First-principles data

With r2SCAN, we obtain for Li<sub>2</sub>PtSi<sub>3</sub> [P6<sub>3</sub>/mmc, No. 194] a Pt 5d contribution to N(E<sub>F</sub>) in states per eV per Pt atom of 0.012 and a Si 3p contribution to N(E<sub>F</sub>) in states per eV per Si atom of 0.051.
Calculations on Ba<sub>8</sub>As<sub>2</sub>P<sub>3</sub> [Cmmm, No. 65] with r²SCAN+rVV10 yield a Ba 5d contribution to N(E<sub>F</sub>) in states per eV per Ba atom of 0.22, an As 4s contribution to N(E<sub>F</sub>) in states per eV per As atom of 0.003, an As 4p contribution to N(E<sub>F</sub>) in states per eV per As atom of 0.073 and a P 3p contribution to N(E<sub>F</sub>) in states per eV per P atom of 0.061.
With r²SCAN+U, we obtain for Ni<sub>2</sub>MnPtO<sub>8</sub> [P2/m, No. 10] a Ni 3d contribution to N(E<sub>F</sub>) in states per eV per Ni atom of 0.32, a Mn 3d contribution to N(E<sub>F</sub>) in states per eV per Mn atom of 0.16, a Pt 5d contribution to N(E<sub>F</sub>) in states per eV per Pt atom of 0.22 and an O 2p contribution to N(E<sub>F</sub>) in states per eV per O atom of 0.27.
Calculations on CoNi<sub>14</sub>Al [Amm2, No. 38] with r2SCAN yield a Co 3d contribution to N(E<sub>F</sub>) in states per eV per Co atom of 1.11, a Ni 3d contribution to N(E<sub>F</sub>) in states per eV per Ni atom of 1.05 and an Al 3p contribution to N(E<sub>F</sub>) in states per eV per Al atom of 0.21.
With r2SCAN, we obtain for Hf<sub>2</sub>PdGa [P4/mmm, No. 123] a Hf 5d contribution to N(E<sub>F</sub>) in states per eV per Hf atom of 0.92, a Pd 4d contribution to N(E<sub>F</sub>) in states per eV per Pd atom of 0.31, a Ga 4s contribution to N(E<sub>F</sub>) in states per eV per Ga atom of 0.013 and a Ga 4p contribution to N(E<sub>F</sub>) in states per eV per Ga atom of 0.12.
Calculations on ScHf2Ir4Zn [R-3m] with r2SCAN yield a Sc 3d contribution to N(E<sub>F</sub>) in states per eV per Sc atom of 0.15, a Hf 5d contribution to N(E<sub>F</sub>) in states per eV per Hf atom of 0.24, an Ir 5d contribution to N(E<sub>F</sub>) in states per eV per Ir atom of 0.54 and a Zn 3d contribution to N(E<sub>F</sub>) in states per eV per Zn atom of 0.003.
With r2SCAN, we obtain for Mg2Ag2Ga [Cmc21] an Ag 4d contribution to N(E<sub>F</sub>) in states per eV per Ag atom of 0.036, a Ga 4s contribution to N(E<sub>F</sub>) in states per eV per Ga atom of 0.061 and a Ga 4p contribution to N(E<sub>F</sub>) in states per eV per Ga atom of 0.47.
With r2SCAN, we obtain for Li<sub>2</sub>AgIn [F-43m, No. 216] an Ag 4d contribution to N(E<sub>F</sub>) in states per eV per Ag atom of 0.058, an In 5s contribution to N(E<sub>F</sub>) in states per eV per In atom of 0.055 and an In 5p contribution to N(E<sub>F</sub>) in states per eV per In atom of 0.86.
Calculations on Rb<sub>2</sub>Cu<sub>3</sub>PaCl<sub>12</sub> [C2/m, No. 12] with r²SCAN+U+rVV10 yield a Cu 3d contribution to N(E<sub>F</sub>) in states per eV per Cu atom of 0.24, a Pa 6d contribution to N(E<sub>F</sub>) in states per eV per Pa atom of 0.001, a Pa 5f contribution to N(E<sub>F</sub>) in states per eV per Pa atom of 0.034 and a Cl 3p contribution to N(E<sub>F</sub>) in states per eV per Cl atom of 0.044.
With r²SCAN+rVV10, we obtain for La4AlSbN [Cmcm] a La 5d contribution to N(E<sub>F</sub>) in states per eV per La atom of 0.85, a La 4f contribution to N(E<sub>F</sub>) in states per eV per La atom of 0.11, an Al 3p contribution to N(E<sub>F</sub>) in states per eV per Al atom of 0.65, a Sb 5s contribution to N(E<sub>F</sub>) in states per eV per Sb atom of 0.009, a Sb 5p contribution to N(E<sub>F</sub>) in states per eV per Sb atom of 0.093 and a N 2p contribution to N(E<sub>F</sub>) in states per eV per N atom of 0.064.
With r2SCAN, we obtain for Ca<sub>2</sub>Mg<sub>4</sub>Zn<sub>3</sub> [C2/m, No. 12] a Ca 3d contribution to N(E<sub>F</sub>) in states per eV per Ca atom of 0.55 and a Zn 3d contribution to N(E<sub>F</sub>) in states per eV per Zn atom of 0.005.
With r2SCAN, we obtain for PrRhZn [Pnma] a Pr 5d contribution to N(E<sub>F</sub>) in states per eV per Pr atom of 0.64, a Rh 4d contribution to N(E<sub>F</sub>) in states per eV per Rh atom of 0.30 and a Zn 3d contribution to N(E<sub>F</sub>) in states per eV per Zn atom of 0.008.
Calculations on Y7Ga2Te2 [Imm2] with r2SCAN yield an Y 4d contribution to N(E<sub>F</sub>) in states per eV per Y atom of 0.60, a Ga 4s contribution to N(E<sub>F</sub>) in states per eV per Ga atom of 0.014, a Ga 4p contribution to N(E<sub>F</sub>) in states per eV per Ga atom of 0.20, a Te 5s contribution to N(E<sub>F</sub>) in states per eV per Te atom of 0.005 and a Te 5p contribution to N(E<sub>F</sub>) in states per eV per Te atom of 0.046.
Calculations on Sc2V3Si4 [P21/c] with r2SCAN yield a Sc 3d contribution to N(E<sub>F</sub>) in states per eV per Sc atom of 0.45, a V 3d contribution to N(E<sub>F</sub>) in states per eV per V atom of 0.86 and a Si 3p contribution to N(E<sub>F</sub>) in states per eV per Si atom of 0.088.
Calculations on La<sub>2</sub>Mo<sub>2</sub>Si<sub>2</sub>C [C2/m, No. 12] with r2SCAN yield a La 5d contribution to N(E<sub>F</sub>) in states per eV per La atom of 0.20, a La 4f contribution to N(E<sub>F</sub>) in states per eV per La atom of 0.028, a Mo 4d contribution to N(E<sub>F</sub>) in states per eV per Mo atom of 0.43, a Si 3p contribution to N(E<sub>F</sub>) in states per eV per Si atom of 0.038 and a C 2p contribution to N(E<sub>F</sub>) in states per eV per C atom of 0.030.
Calculations on Ti<sub>2</sub>RhIn [P4/mmm, No. 123] with r2SCAN yield a Ti 3d contribution to N(E<sub>F</sub>) in states per eV per Ti atom of 1.44, a Rh 4d contribution to N(E<sub>F</sub>) in states per eV per Rh atom of 0.28, an In 5s contribution to N(E<sub>F</sub>) in states per eV per In atom of 0.026 and an In 5p contribution to N(E<sub>F</sub>) in states per eV per In atom of 0.14.
Calculations on Y<sub>4</sub>CoSb [P2<sub>1</sub>/m, No. 11] with r2SCAN yield an Y 4d contribution to N(E<sub>F</sub>) in states per eV per Y atom of 0.46, a Co 3d contribution to N(E<sub>F</sub>) in states per eV per Co atom of 0.21, a Sb 5s contribution to N(E<sub>F</sub>) in states per eV per Sb atom of 0.010 and a Sb 5p contribution to N(E<sub>F</sub>) in states per eV per Sb atom of 0.088.
With r2SCAN, we obtain for SrLa3Pd8 [P3m1] a Sr 4d contribution to N(E<sub>F</sub>) in states per eV per Sr atom of 0.43, a La 5d contribution to N(E<sub>F</sub>) in states per eV per La atom of 0.94, a La 4f contribution to N(E<sub>F</sub>) in states per eV per La atom of 0.072 and a Pd 4d contribution to N(E<sub>F</sub>) in states per eV per Pd atom of 0.28.
Calculations on La<sub>4</sub>SnTe<sub>2</sub>Se [P2/m, No. 10] with r²SCAN+rVV10 yield a La 5d contribution to N(E<sub>F</sub>) in states per eV per La atom of 0.65, a La 4f contribution to N(E<sub>F</sub>) in states per eV per La atom of 0.12, a Sn 5s contribution to N(E<sub>F</sub>) in states per eV per Sn atom of 0.003, a Sn 5p contribution to N(E<sub>F</sub>) in states per eV per Sn atom of 0.15, a Te 5s contribution to N(E<sub>F</sub>) in states per eV per Te atom of 0.003 and a Te 5p contribution to N(E<sub>F</sub>) in states per eV per Te atom of 0.070.
Calculations on Zr2Au [C2/m] with r2SCAN yield a Zr 4d contribution to N(E<sub>F</sub>) in states per eV per Zr atom of 0.87 and an Au 5d contribution to N(E<sub>F</sub>) in states per eV per Au atom of 0.070.
Calculations on K<sub>3</sub>CrS<sub>4</sub> [Fmm2, No. 42] with r²SCAN+rVV10 yield a Cr 3d contribution to N(E<sub>F</sub>) in states per eV per Cr atom of 2.09 and a S 3p contribution to N(E<sub>F</sub>) in states per eV per S atom of 0.60.
Calculations on Nb<sub>6</sub>Mo<sub>5</sub>Fe [Immm, No. 71] with r2SCAN yield a Nb 4d contribution to N(E<sub>F</sub>) in states per eV per Nb atom of 0.38, a Mo 4d contribution to N(E<sub>F</sub>) in states per eV per Mo atom of 0.53 and a Fe 3d contribution to N(E<sub>F</sub>) in states per eV per Fe atom of 0.88.
With r2SCAN, we obtain for MnNiIr<sub>2</sub> [I-4m2, No. 119] a Mn 3d contribution to N(E<sub>F</sub>) in states per eV per Mn atom of 0.56, a Ni 3d contribution to N(E<sub>F</sub>) in states per eV per Ni atom of 1.02 and an Ir 5d contribution to N(E<sub>F</sub>) in states per eV per Ir atom of 1.23.
Calculations on ScZrS [P4/nmm, No. 129] with r2SCAN yield a Sc 3d contribution to N(E<sub>F</sub>) in states per eV per Sc atom of 0.74, a Zr 4d contribution to N(E<sub>F</sub>) in states per eV per Zr atom of 1.38 and a S 3p contribution to N(E<sub>F</sub>) in states per eV per S atom of 0.054.
With r2SCAN, we obtain for Ag<sub>6</sub>AuIn [P4/mmm, No. 123] an Ag 4d contribution to N(E<sub>F</sub>) in states per eV per Ag atom of 0.045, an Au 5d contribution to N(E<sub>F</sub>) in states per eV per Au atom of 0.061, an In 5s contribution to N(E<sub>F</sub>) in states per eV per In atom of 0.11 and an In 5p contribution to N(E<sub>F</sub>) in states per eV per In atom of 0.52.
Calculations on La<sub>4</sub>PTe<sub>2</sub>Se [P2/m, No. 10] with r²SCAN+rVV10 yield a La 5d contribution to N(E<sub>F</sub>) in states per eV per La atom of 0.67, a La 4f contribution to N(E<sub>F</sub>) in states per eV per La atom of 0.12, a P 3p contribution to N(E<sub>F</sub>) in states per eV per P atom of 0.050, a Te 5s contribution to N(E<sub>F</sub>) in states per eV per Te atom of 0.002, a Te 5p contribution to N(E<sub>F</sub>) in states per eV per Te atom of 0.069 and a Se 4p contribution to N(E<sub>F</sub>) in states per eV per Se atom of 0.042.
With r2SCAN, we obtain for La<sub>3</sub>MgSn<sub>12</sub> [P4/mmm, No. 123] a La 5d contribution to N(E<sub>F</sub>) in states per eV per La atom of 0.48, a La 4f contribution to N(E<sub>F</sub>) in states per eV per La atom of 0.20, a Sn 5s contribution to N(E<sub>F</sub>) in states per eV per Sn atom of 0.081 and a Sn 5p contribution to N(E<sub>F</sub>) in states per eV per Sn atom of 0.41.
With r2SCAN, we obtain for Mg<sub>5</sub>Zn<sub>2</sub>In<sub>4</sub> [Pbam, No. 55] a Zn 3d contribution to N(E<sub>F</sub>) in states per eV per Zn atom of 0.007, an In 5s contribution to N(E<sub>F</sub>) in states per eV per In atom of 0.11 and an In 5p contribution to N(E<sub>F</sub>) in states per eV per In atom of 0.44.
Calculations on NiCoMnTe<sub>3</sub> [P2<sub>1</sub>/m, No. 11] with r²SCAN+rVV10 yield a Ni 3d contribution to N(E<sub>F</sub>) in states per eV per Ni atom of 0.49, a Co 3d contribution to N(E<sub>F</sub>) in states per eV per Co atom of 0.49, a Mn 3d contribution to N(E<sub>F</sub>) in states per eV per Mn atom of 0.20, a Te 5s contribution to N(E<sub>F</sub>) in states per eV per Te atom of 0.007 and a Te 5p contribution to N(E<sub>F</sub>) in states per eV per Te atom of 0.32.
With r2SCAN, we obtain for Zr<sub>3</sub>Ti<sub>2</sub>Cu<sub>3</sub> [Immm, No. 71] a Zr 4d contribution to N(E<sub>F</sub>) in states per eV per Zr atom of 1.09, a Ti 3d contribution to N(E<sub>F</sub>) in states per eV per Ti atom of 0.96 and a Cu 3d contribution to N(E<sub>F</sub>) in states per eV per Cu atom of 0.15.
Calculations on iron trialuminide [Cmcm, No. 63] with r2SCAN yield a Fe 3d contribution to N(E<sub>F</sub>) in states per eV per Fe atom of 0.39 and an Al 3p contribution to N(E<sub>F</sub>) in states per eV per Al atom of 0.12.
With r2SCAN, we obtain for HfZrInC [P-3m1] a Hf 5d contribution to N(E<sub>F</sub>) in states per eV per Hf atom of 0.38, a Zr 4d contribution to N(E<sub>F</sub>) in states per eV per Zr atom of 0.39, an In 5s contribution to N(E<sub>F</sub>) in states per eV per In atom of 0.030, an In 5p contribution to N(E<sub>F</sub>) in states per eV per In atom of 0.11 and a C 2p contribution to N(E<sub>F</sub>) in states per eV per C atom of 0.029.